Simulation summary

Q: What does HSE06 hybrid DFT give for CaBiBr2 (R-3m)?
A: The computed lowest direct bandgap is 1.10 eV.